Computed values

Q: What does r2SCAN+rVV10 give for monolayer SnS on TaN(100) (remark: the sheet didn't stay whole)?
A: The interface distance d is 2.75 angstrom and the contact work function is 3.16 eV.

Q: What does r2SCAN+rVV10 give for an Ir (111)/N-terminated TaN (0001) (tungsten carbide structure) stack?
A: The interface spacing is 1.91 angstrom.